## Co0.062In0.938Sb (F-43m, cubic), chemically disordered alloy
r2SCAN+rVV10 results
mean absolute spin magnetic moment within Co atomic spheres: 2.05 μB

## GdV0.25Ti0.75O3 (Pnma), random alloy
r2SCAN+U results
mean absolute spin magnetic moment within Gd atomic spheres: 6.82 μB
mean absolute spin magnetic moment within Ti atomic spheres: 0.48 μB
mean absolute spin magnetic moment within V atomic spheres: 2.04 μB

## Mn0.367Ga0.633Sb (F-43m, cubic), chemically disordered alloy
r2SCAN+rVV10 results
mean absolute spin magnetic moment within Mn atomic spheres: 4.06 μB
mean absolute spin magnetic moment within Sb atomic spheres: 0.09 μB

## Zn0.5Co0.5Pt (P4/mmm, tetragonal), chemically disordered alloy
DFT (r2SCAN) results
mean absolute spin magnetic moment within Co atomic spheres: 2.20 μB
mean absolute spin magnetic moment within Pt atomic spheres: 0.19 μB